Computed values

hexagonal YTe in P63/mmc, #194 by r²SCAN+rVV10 -> mass per unit volume 6.13 g/cm^3, energy relative to competing phases 19 meV atom⁻¹, cohesive energy of the solid 4.98 eV atom⁻¹, total density of states (TDOS) at E_F 0.63 per eV per atom
tetragonal BeCu2GeTe4 in I-42m, #121 by r²SCAN -> mass per unit volume 5.81 g/cm^3, energy relative to competing phases 31 meV atom⁻¹, cohesive energy of the solid 3.25 eV atom⁻¹
rhombohedral BiInRb2I6 in R3, #146, under 4 GPa pressure by GGA-PBEsol -> mass per unit volume 5.686 g/cm^3, average nearest-neighbour interatomic distance 3.094 Å, smallest first-neighbour distance of iodine 2.966 Å, first-shell I bond distance (max.) 3.153 Å, volumetric strain -21.08 %
tetragonal RhMg2Sc2 in I4/mmm, #139 by r²SCAN -> mass per unit volume 3.91 g/cm^3, energy relative to competing phases 3 meV atom⁻¹, cohesive energy of the solid 3.83 eV atom⁻¹, total density of states (TDOS) at E_F 0.55 per eV per atom